DFT results

With WC, we obtain for RbLi2InBr5Cl [P1] a unit cell volume of 305.2 Å³, a number of formula units Z of 1 and a volume per atom of 30.52 Å³.

Calculations on monoclinic NiCuAl [Cm] with DFT (PBE) yield a volume of the unit cell of 148.3 Å³, a number of atoms in the cell of 12 and a volume per atom of 12.36 Å³.

With MACE-MPA-0 (machine-learned potential), we obtain for orthorhombic MnFe2 [Cmcm] a unit cell volume (12 atoms) of 124.0 Å³.

With r2SCAN meta-GGA, we obtain for trigonal AcPtSnO6 [P-31c] a volume of the unit cell (18 atoms) of 266.0 Å³.

With PET-OMAD-S+D3(BJ) (machine-learned potential), we obtain for monoclinic W3MoS7Te [Cm] a unit cell volume of 417.2 Å³, a number of formula units Z of 2 and a volume per atom of 17.38 Å³.

With HSE06 hybrid DFT, we obtain for orthorhombic Ba3Tm2S6 [Cmcm] a volume of the unit cell (Z = 4) of 1225 Å³ and a volume per atom of 27.85 Å³.

With r2SCAN meta-GGA, we obtain for tetragonal Cu8P [I4/mmm] a unit cell volume of 208.3 Å³, a number of atoms in the cell of 18 and a volume per atom of 11.57 Å³.

With rVV10, we obtain for Nb2MoS5Se [Cm] a unit cell volume (18 atoms) of 358.4 Å³ and a volume per atom of 19.91 Å³.